According to GGA-PBEsol, Ta$_4$Nb$_3$ in I4/mmm, no. 139 has a lowest optical phonon at the zone centre (negative if imaginary) of 44.13 cm⁻¹.

At the r²SCAN level, the SrNi$_3$Ge$_2$(10$\bar{1}$0) surface in P6$_3$/mmc, no. 194 (6.9 Å thick) shows a calculated band gap of 0.00 eV.